First-principles data

According to r2SCAN, Ho3Co11B4 (space group P6/mmm) has a net moment without 4f moments of 10.40 μB per formula unit and a magnetisation without 4f moments of 0.58 T.
According to HISS, a (100) surface slab of HfZrMo (≈8 Å thick, Zr → Nb substitution at the outermost Zr sites) has a work function of 3.4 eV.